First-principles data

Calculations on TaTiS$_{4}$ (C2/m) with r²SCAN+rVV10 yield a volume of the conventional unit cell (12 atoms) of 232.7 Å³ and a volume per atom of 19.39 Å³.
With MACE-MPA-0 (machine-learned potential), we obtain for Sc3InN4 (R-3m) a cell volume V (hexagonal axes) of 285.1 Å³, a number of formula units Z of 3 and a volume per atom of 11.88 Å³.
With rigid-ion Morse (force field), we obtain for SnZnO$_{3}$ (C2/m) a volume of the conventional unit cell (Z = 4) of 242.4 Å³.
With GGA-PBEsol, we obtain for chalcopyrite SnZnP$_{2}$ (I-42d) a unit cell volume of 356.9 Å³ and a number of atoms in the cell of 16.
With r²SCAN+U, we obtain for V$_{2}$NaO$_{4}$ (Pmc2$_{1}$) a unit-cell volume of 283.6 Å³ and a number of atoms in the cell of 28.
Calculations on half-Heusler HfPdSn (F-43m) with SCAN yield a cell volume (Z = 4) of 247.6 Å³ and a volume per atom of 20.63 Å³.
Calculations on AlIn$_{4}$PAs$_{4}$ (Imm2) with GGA-PBEsol yield a cell volume V of 528.9 Å³ and a number of atoms in the cell of 20.
With r²SCAN, we obtain for AgLaSeSO$_{8}$ (P3m1) a cell volume V of 189.1 Å³ and a number of atoms in the cell of 12.
Calculations on ScVSiGe (Pmc21) with GGA-PBEsol yield a unit-cell volume (Z = 2) of 124.8 Å³.
With r²SCAN, we obtain for Sc$_{2}$BiGdO$_{6}$ (P2$_{1}$/m) a unit cell volume (20 atoms) of 255.8 Å³.
With GGA-PBE, we obtain for BaH$_{2}$ (Pnma) a unit cell volume of 221.8 Å³ and a number of atoms in the cell of 12.
Calculations on ZnSr$_{3}$O$_{4}$ (Cmmm) with AM05 yield a conventional cell volume of 246.6 Å³ and a number of formula units Z of 2.
With GGA-PBEsol, we obtain for CoV$_{6}$Se$_{2}$ (P-62m) a unit cell volume of 118.6 Å³, a number of atoms in the cell of 9 and a volume per atom of 13.18 Å³.
Calculations on AlGaP$_{2}$ (P3m1) with GGA-PBEsol yield a cell volume V of 81.18 Å³, a number of formula units Z of 1 and a volume per atom of 20.30 Å³.
With GGA-PBEsol, we obtain for tetragonal TiBaO$_{3}$ (P4mm) a conventional cell volume of 64.03 Å³ and a number of formula units Z of 1.
Calculations on Sc2O3 (C2/m) with r²SCAN yield a unit cell volume (20 atoms) of 240.6 Å³.
With AM05, we obtain for SnPb$_{7}$Te$_{8}$ (Fm-3m) a volume of the unit cell (Z = 4) of 2142 Å³.
Calculations on zinc-blende CdSe with r²SCAN yield a unit-cell volume (Z = 4) of 230.7 Å³ and a volume per atom of 28.84 Å³.
With PET-OMAD-S (machine-learned potential), we obtain for Y2ScAlN4 (R3m) a unit cell volume (hexagonal axes, 24 atoms) of 287.3 Å³ and a volume per atom of 11.97 Å³.
Calculations on InHg$_{2}$CuS$_{4}$ (Pmn2$_{1}$) with MACE-MPA-0+D3(BJ) (machine-learned potential) yield a unit-cell volume (Z = 2) of 374.8 Å³ and a volume per atom of 23.43 Å³.
Calculations on AlCuPt$_{2}$ (I4/mmm) with SOGGA yield a volume of the unit cell of 107.9 Å³, a number of formula units Z of 2 and a volume per atom of 13.49 Å³.
With GGA-PBEsol, we obtain for B11 AgTi a unit cell volume (Z = 2) of 66.42 Å³.
With rVV10, we obtain for AlGaEu$_{2}$ (R3m) a volume of the unit cell (hexagonal axes) of 340.9 Å³ and a number of atoms in the cell of 12.
Calculations on NaKI$_{2}$ (R-3m) with r²SCAN yield a volume of the unit cell (hexagonal axes) of 465.8 Å³, a number of formula units Z of 3 and a volume per atom of 38.81 Å³.